Calculations on Ru2YB2 [Fddd, no. 70] (temperature: 1200) with PET-MAD, by classical dynamics yield an average coefficient of linear thermal expansion between 300 K and 1200 K from MD simulations using a universal machine-learning potential of 7.9 ×10⁻⁶ K⁻¹.